Within r2SCAN meta-GGA, AuPdSn (space group No. 216) (lattice fixed to that of AuInSn) is found to have a DOS near E$_F$ (about ±0.2 eV) of 0.538 states/eV per atom and a ⟨v$_F$⟩ of 7.956 10⁵ m/s.
Within r2SCAN meta-GGA, the (110) surface of Y4HfN5 (space group I4) (ending in Y over N) is found to have a tensile surface stress τ averaged over in-plane directions of 1.7 N/m.